Simulation summary

DFT (r2SCAN) run on Y12Ni6Pb [Im-3], (100) surface, ending in 4 Y over Ni finished: outer atoms move out from slab middle (Y) = -0.17 Å
r2SCAN+rVV10 run on CuAu-I-type GaSb0.5As0.5(112), Ga2SbAs termination above Ga2SbAs finished: outer atoms move out from slab middle (Ga) = -0.48 Å, outer atoms move out from slab middle (Sb) = 0.37 Å, outer atoms move out from slab middle (As) = 0.13 Å
r2SCAN+rVV10 run on SiSe2 [P21/c], (100) surface, ending in Se over Se and Si finished: outer atoms move out from slab middle (Se) = 0.03 Å
DFT (r2SCAN) run on Zr2O(PO4)2 [Cmce], (001) surface, ending in O over P finished: outer atoms move out from slab middle (O) = 0.02 Å
r2SCAN+U run on tetragonal strontium nickel tungstate(100), O termination above O finished: outer atoms move out from slab middle (O) = -0.19 Å
DFT (r2SCAN) run on ZnGaON [Pmc21], (010) surface, ending in O over Ga finished: outer atoms move out from slab middle (O) = -0.09 Å
r2SCAN+rVV10 run on monoclinic K2RuCl6 (dipotassium hexachlororuthenate) [#12], (001) slab, KCl2 termination above Cl finished: outer atoms move out from slab middle (K) = -0.20 Å, outer atoms move out from slab middle (Cl) = -0.04 Å
DFT (r2SCAN) run on monoclinic AgCaBa(010) [#14], Ag termination above Ba finished: outer atoms move out from slab middle (Ag) = -0.55 Å
DFT (r2SCAN) run on tetragonal RuMg2O4(110) [#91], half a plane of Mg termination above Mg2Ru2O6 finished: outer atoms move out from slab middle (Mg) = -0.96 Å
DFT (r2SCAN) run on Heusler SnTiFe2(110), SnTiFe2 termination above SnTiFe2 finished: outer atoms move out from slab middle (Fe) = 0.06 Å, outer atoms move out from slab middle (Ti) = -0.20 Å, outer atoms move out from slab middle (Sn) = 0.12 Å
DFT (r2SCAN) run on cubic AlOs(100) [#221], half a plane of Al termination above Os finished: outer atoms move out from slab middle (Al) = -0.34 Å
r2SCAN+rVV10 run on orthorhombic SiTe3(001) [#62], 2 Te (out of SiTe3) termination above SiTe (out of SiTe3) and SiTe3 finished: outer atoms move out from slab middle (Te) = 0.51 Å